Calculated properties

Crystal; Space group; System; Functional; Remark; Result
Fe4Co6AlGa; C2/m; -; OFR2; -; magnetization M 1.64 μB per atom
AuCu4La2Sn3; P-4m2, no. 115; -; r²SCAN; -; calculated band-gap energy 0.00 eV
Mn2Ru(CN)6; P-31m; at 300 K; r²SCAN; -; "frequency at 50% cumulative lattice thermal conductivity 56 cm⁻¹; frequency at 90% cumulative lattice thermal conductivity 139 cm⁻¹"
AlN (aluminum nitride); -; Si–vacancy pair moving on the Al sublattice, wurtzite, doubly negative; CCSD(T) embedded in RPA+; this method missed its lab check; (0 0 1) in-plane migration barrier 3.31 eV
Eu2OSc2Sn2; I4/mmm, no. 139; -; r²SCAN; -; "Sn 5s orbital occupancy per atom 1.3; occupied Sn 5s band centre relative to E_F -7.53 eV; Sn 5p orbital occupancy per atom 3.2; occupied Sn 5p band centre relative to E_F -2.00 eV; O 2p orbital occupancy per atom 5.0; occupied O 2p band centre relative to E_F -5.85 eV"
La3LiS7Si; P63, no. 173; -; r²SCAN; -; "nearest-neighbour bond length d(Si–S) 2.10 angstrom; nearest-neighbour bond length d(Li–S) 2.62 angstrom; nearest-neighbour bond length d(La–S) 2.88 angstrom"
Re3Ta4; I4/mmm, no. 139; -; GGA-PBEsol; -; volume per atom 16.2 Å^3/atom
AgAlGeO4; I-4; -; r²SCAN; -; "electronic contribution to the dielectric constant 3.05; ionic permittivity 3.61; refractive index 1.75; double refraction 0.001; reflectance R (hν < E_g) 0.074; optical polarizability 9.69 Å³ per formula unit"
NiPt2O6; P-31m; -; r2SCAN+U; -; "slope of ln(magnetic moment) vs. ln(volume) 0.01; bulk modulus −V(∂P/∂V) 156 GPa"
AlAs3In4Sb2; R3m, no. 160; +0.75% biaxial strain in the (0001) plane; MACE-MPA-0 (machine-learned potential); -; "E_strain 0.988 meV/atom; avg. in-plane stress (+ = tension) 0.681 GPa"
CuMg30MnO32; P4/mmm, no. 123; -; r2SCAN+U; -; "N_V (300 K) 4.8e+20 per cm³; spacing between the uppermost valence band and the next one of like spin 0.00 eV; absolute energy difference between the majority- and minority-spin VBMs 0.66 eV"
Au3GeSr; P4/nmm, no. 129; -; r²SCAN; -; "Tc with μ* = 0.10 4.8 K; Tc with μ* = 0.16 3.5 K"
ThSi2-type YSi2; I41/amd; dilute Zn solute; r²SCAN; it replaces Si; "dissolution energy at saturation -0.36 eV; volume change of the host lattice -1.1 Å³ per solute atom; E_bind of the solute with its most strongly bound neighboring vacancy -0.08 eV"
TaRh; P4/mmm; (101) surface, 13.7 Å film; HSE; doubtful: it includes the strain energy of another functional's geometry; surface energy 2.37 J m⁻²
Nb2GeSiSb2; P-4m2; -; r²SCAN; -; "Nb 4d orbital occupancy per atom 4.6; occupied Nb 4d band centre relative to E_F -2.77 eV; Ge 4s orbital occupancy per atom 1.3; occupied Ge 4s band centre relative to E_F -9.54 eV; Ge 4p orbital occupancy per atom 2.7; occupied Ge 4p band centre relative to E_F -4.23 eV"
1T-vanadium disulfide; -; at 4.5 GPa; r2SCAN+D3(BJ); -; calculated band-gap energy 0.00 eV